Simulation summary

formula; functional; remark; ratio of maximum to minimum directional lattice thermal conductivity at 300 K from the Boltzmann transport equation with r2SCAN+U; lattice thermal conductivity along the least conductive direction at 300 K (BTE, r2SCAN+U) [W/m-K]; average lattice thermal conductivity at 300 K (r2SCAN+U) [W/m-K]
γ-Fe2WO6; Boltzmann equation in r2SCAN+U; without scattering by spins; 1.77; 3.51; 4.86